Simulation summary

DFT-PBEsol run on BaZnSi [P6_3/mmc, #194] finished: ρλ figure of merit for c-axis transport = 83.36 10⁻¹⁶ Ω m²